Computed values

DFT (r2SCAN) gives Cs2U2O7 (C2/m) an elastic constant C44 of 12.2 GPa, an elastic constant C55 of 18.4 GPa, an elastic constant C66 of 17.8 GPa, an elastic constant C15 of 1.8 GPa, an elastic constant C25 of -3.4 GPa and an elastic constant C35 of 2.9 GPa.

r²SCAN+U gives Ca2NiO4 (I4/mmm, no. 139) an elastic constant C11 of 232 GPa, an elastic constant C12 of 74.1 GPa, an elastic constant C13 of 80.2 GPa, an elastic constant C33 of 293 GPa, an elastic constant C44 of 71.7 GPa and an elastic constant C66 of 61.4 GPa.

DFT (r2SCAN) predicts that Ir3Ni3Ti2 (Pmmm, no. 47) has an elastic constant C44 of 180 GPa, an elastic constant C55 of 173 GPa and an elastic constant C66 of 170 GPa.

DFT (r2SCAN) predicts that Ge3Li2Nd2 (Cmcm, no. 63) has an elastic constant C44 of 42.4 GPa, an elastic constant C55 of 67.7 GPa and an elastic constant C66 of 54.7 GPa.

r²SCAN+U predicts that Cr2F6In (C2, no. 5) has an elastic constant C11 of 63.8 GPa, an elastic constant C12 of 36.7 GPa, an elastic constant C13 of 22.4 GPa, an elastic constant C22 of 66.2 GPa, an elastic constant C23 of 21.2 GPa and an elastic constant C33 of 32.9 GPa.

r²SCAN+rVV10 predicts that La2Se4SrY (P2/m, no. 10) has an elastic constant C11 of 119 GPa, an elastic constant C12 of 35.4 GPa, an elastic constant C13 of 55.0 GPa, an elastic constant C22 of 118 GPa, an elastic constant C23 of 56.3 GPa and an elastic constant C33 of 99.4 GPa.

r²SCAN+U predicts that Cr2ZrSbO8 (Cmmm) has an elastic constant C11 of 480 GPa, an elastic constant C12 of 20.1 GPa, an elastic constant C13 of 116 GPa, an elastic constant C22 of 421 GPa, an elastic constant C23 of 177 GPa and an elastic constant C33 of 458 GPa.

r²SCAN+rVV10 gives C30H30Gd2N2O16 (P-1) an elastic constant C44 of 10.1 GPa, an elastic constant C55 of 15.7 GPa, an elastic constant C66 of 20.2 GPa, an elastic constant C14 of -1.7 GPa, an elastic constant C15 of -0.6 GPa and an elastic constant C16 of -12.4 GPa.

DFT (r2SCAN) gives ruthenium monosilicide (Immm, no. 71) an elastic constant C44 of 111 GPa, an elastic constant C55 of 64.3 GPa and an elastic constant C66 of 120 GPa.

DFT (r2SCAN) predicts that BRh2Y (Cmcm, no. 63) (remark: elastically unstable) has an elastic constant C44 of -4.4 GPa, an elastic constant C55 of 104 GPa and an elastic constant C66 of 11.6 GPa.

r²SCAN+rVV10 gives Na2H2P2O7·6H2O (C2/c, no. 15) an elastic constant C44 of 14.5 GPa, an elastic constant C55 of 15.0 GPa, an elastic constant C66 of 12.2 GPa, an elastic constant C15 of 4.3 GPa, an elastic constant C25 of 1.1 GPa and an elastic constant C35 of 0.4 GPa.

DFT (r2SCAN) gives BaPd5Si3 (Cmcm, no. 63) an elastic constant C44 of 23.0 GPa, an elastic constant C55 of 68.1 GPa and an elastic constant C66 of 59.9 GPa.

DFT (r2SCAN) gives Sr2Ru2GeSi (P4mm) an elastic constant C11 of 153 GPa, an elastic constant C12 of 43.9 GPa, an elastic constant C13 of 22.2 GPa, an elastic constant C33 of 16.3 GPa, an elastic constant C44 of 26.4 GPa and an elastic constant C66 of 71.3 GPa.

DFT (r2SCAN) gives Pd9SbTi2 (P4/mmm, no. 123) an elastic constant C11 of 262 GPa, an elastic constant C12 of 147 GPa, an elastic constant C13 of 141 GPa, an elastic constant C33 of 251 GPa, an elastic constant C44 of 79.4 GPa and an elastic constant C66 of 99.2 GPa.

DFT (r2SCAN) predicts that Ca2In3 (Fdd2) has an elastic constant C44 of 26.1 GPa, an elastic constant C55 of 27.2 GPa and an elastic constant C66 of 33.4 GPa.

r²SCAN+rVV10 and r²SCAN predicts that AlBa2S5Y (Cmc21, no. 36) has an elastic constant C11 of 105 GPa, an elastic constant C12 of 30.1 GPa, an elastic constant C13 of 34.0 GPa, an elastic constant C22 of 62.1 GPa, an elastic constant C23 of 36.5 GPa and an elastic constant C33 of 64.5 GPa.

r²SCAN+rVV10 gives Ba2HfSe3S (Immm) an elastic constant C44 of 20.5 GPa, an elastic constant C55 of 18.9 GPa and an elastic constant C66 of 28.2 GPa.

r²SCAN+rVV10 gives CLa8N3 (C2/m, no. 12) an elastic constant C46 of 2.6 GPa.

r²SCAN+U predicts that CaVP2O7 (P-1) has an elastic constant C11 of 94.9 GPa, an elastic constant C12 of 56.5 GPa, an elastic constant C13 of 51.8 GPa, an elastic constant C22 of 194 GPa, an elastic constant C23 of 38.1 GPa and an elastic constant C33 of 186 GPa.

DFT (r2SCAN) gives HfZrNiRh (F-43m) an elastic constant C11 of 204 GPa, an elastic constant C12 of 146 GPa and an elastic constant C44 of 43.0 GPa.

r²SCAN+rVV10 and r²SCAN gives ordered Cd0.5Zn0.5Te (R3m, no. 160) an elastic constant C11 of 72.6 GPa, an elastic constant C12 of 32.8 GPa, an elastic constant C13 of 30.7 GPa, an elastic constant C33 of 84.0 GPa, an elastic constant C44 of 15.5 GPa and an elastic constant C14 of -6.3 GPa.

r²SCAN+rVV10 predicts that GeInS3 (P-31m, no. 162) has an elastic constant C11 of 123 GPa, an elastic constant C12 of 38.4 GPa, an elastic constant C13 of 9.3 GPa, an elastic constant C33 of 32.4 GPa, an elastic constant C44 of 6.7 GPa and an elastic constant C15 of 2.4 GPa.

DFT (r2SCAN) gives Sc4GeTe3 (Cmmm) an elastic constant C11 of 121 GPa, an elastic constant C12 of 28.6 GPa, an elastic constant C13 of 57.7 GPa, an elastic constant C22 of 149 GPa, an elastic constant C23 of 26.4 GPa and an elastic constant C33 of 126 GPa.

r²SCAN+rVV10 gives Ag2BaSSnTe3 (P1, no. 1) an elastic constant C11 of 46.9 GPa, an elastic constant C12 of 21.8 GPa, an elastic constant C13 of 24.6 GPa, an elastic constant C22 of 51.3 GPa, an elastic constant C23 of 21.0 GPa and an elastic constant C33 of 50.6 GPa.